Simulation summary

## AgPu2F8 [No. 2]
r2SCAN+U results
unsigned on-site spin magnetic moment (Pu, w/ SOC): 3.84 Bohr magnetons
net μ_spin (SOC): 8.71 μB per formula unit

## YAg2Sn2 [P4/nmm]
r²SCAN results
colour parameter L*: 82
CIELAB red-green coordinate a*: -2
b*: 5
colour coordinate C* (CIELAB): 5

## Na2LiTiCl6 [No. 164]
PBEsol+DMFT results
largest paramagnetic-state d-shell local moment at long times: 0.992 Bohr magnetons
maximum instantaneous local moment of a d shell: 1.390 Bohr magnetons

## Cu2Au6Ge [No. 12]
r²SCAN results
average net Bader charge per Cu atom: 0.37 e
average net Bader charge per Au atom: -0.21 e
average net Bader charge per Ge atom: 0.53 e